formula	symmetry	theory	result
Pd3Au2Sb2	C2/m	r2SCAN meta-GGA	interband ε2 at 3 eV 14; interband ε2 at 5 eV 8.3
BaCaSb4	Pm	r²SCAN+rVV10	interband ε2 at 0.5 eV 15; interband ε2 at 0.75 eV 11; interband ε2 at 1 eV 12; interband ε2 at 1.25 eV 18; interband ε2 at 1.5 eV 20; interband ε2 at 2 eV 16
ScPt2Zn4	P4_2/mnm	r2SCAN meta-GGA	interband ε2 at 0.5 eV 70; interband ε2 at 0.75 eV 52; interband ε2 at 1 eV 38; interband ε2 at 1.25 eV 28; interband ε2 at 1.5 eV 23; interband ε2 at 2 eV 16
Ac4IrBr5	Immm	r²SCAN+rVV10	interband ε2 at 3 eV 3.6; interband ε2 at 5 eV 4.3
AgTi4S8	C2/m	r2SCAN meta-GGA	interband ε2 at 3 eV 4.5; interband ε2 at 5 eV 8.0
TaPdPt4	C2/m	r2SCAN meta-GGA	interband ε2 at 3 eV 27; interband ε2 at 5 eV 8.1
rock-salt GdN	-	r2SCAN meta-GGA	interband ε2 at 3 eV 4.8; interband ε2 at 5 eV 5.3
Y2Ir2Si	C2/c	r2SCAN meta-GGA	interband ε2 at 3 eV 14; interband ε2 at 5 eV 8.1
Y2Ru2Si2B	C2/m	r2SCAN meta-GGA	interband ε2 at 3 eV 13; interband ε2 at 5 eV 8.9
MnPdPt2	I4/mmm	r2SCAN meta-GGA	interband ε2 at 0.5 eV 110; interband ε2 at 0.75 eV 76; interband ε2 at 1 eV 41; interband ε2 at 1.25 eV 35; interband ε2 at 1.5 eV 29; interband ε2 at 2 eV 31
Ca3Cu9Ga2	Immm	r2SCAN meta-GGA	interband ε2 at 3 eV 6.4; interband ε2 at 5 eV 5.0
Li3Hg2Tl	P4/mmm	r2SCAN meta-GGA	interband ε2 at 0.5 eV 54; interband ε2 at 0.75 eV 30; interband ε2 at 1 eV 37; interband ε2 at 1.25 eV 28; interband ε2 at 1.5 eV 13; interband ε2 at 2 eV 9.6
Sc2Pt2Ga	C2/c	r2SCAN meta-GGA	interband ε2 at 0.5 eV 85; interband ε2 at 0.75 eV 60; interband ε2 at 1 eV 35; interband ε2 at 1.25 eV 27; interband ε2 at 1.5 eV 22; interband ε2 at 2 eV 15
LaPt	Cmcm	r2SCAN meta-GGA	interband ε2 at 3 eV 15; interband ε2 at 5 eV 9.1
HgMnTe2	R3m	r²SCAN+rVV10	interband ε2 at 0.5 eV 31; interband ε2 at 0.75 eV 17; interband ε2 at 1 eV 14; interband ε2 at 1.25 eV 20; interband ε2 at 1.5 eV 23; interband ε2 at 2 eV 12
hcp Eu	-	r2SCAN meta-GGA	interband ε2 at 3 eV 6.9; interband ε2 at 5 eV 2.0
FeIr4Ga3	P4/mmm	r2SCAN meta-GGA	interband ε2 at 0.5 eV 26; interband ε2 at 0.75 eV 22; interband ε2 at 1 eV 22; interband ε2 at 1.25 eV 23; interband ε2 at 1.5 eV 22; interband ε2 at 2 eV 18
Mg7Ga5	C2/m	r2SCAN meta-GGA	interband ε2 at 3 eV 6.2; interband ε2 at 5 eV 1.3
ScZrFe2	P4/mmm	r2SCAN meta-GGA	interband ε2 at 3 eV 14; interband ε2 at 5 eV 9.4
Ti3NiSi3	C2/m	r2SCAN meta-GGA	interband ε2 at 0.5 eV 61; interband ε2 at 0.75 eV 40; interband ε2 at 1 eV 34; interband ε2 at 1.25 eV 27; interband ε2 at 1.5 eV 24; interband ε2 at 2 eV 19
TaAlGe	Fdd2	r2SCAN meta-GGA	interband ε2 at 0.5 eV 18; interband ε2 at 0.75 eV 16; interband ε2 at 1 eV 17; interband ε2 at 1.25 eV 15; interband ε2 at 1.5 eV 17; interband ε2 at 2 eV 22
Co2AuSi4	R-3m	r2SCAN meta-GGA	interband ε2 at 3 eV 11; interband ε2 at 5 eV 12
YSc4Pt5	P4/mmm	r2SCAN meta-GGA	interband ε2 at 0.5 eV 48; interband ε2 at 0.75 eV 51; interband ε2 at 1 eV 20; interband ε2 at 1.25 eV 18; interband ε2 at 1.5 eV 12; interband ε2 at 2 eV 7.8
PdPt2In4	R-3m	r2SCAN meta-GGA	interband ε2 at 3 eV 13; interband ε2 at 5 eV 4.9